Within DFT-PBEsol, intermetallic SrPdSn3 (I4mm) is found to have a shear modulus of 19 GPa and a Young's modulus of 52.2 GPa.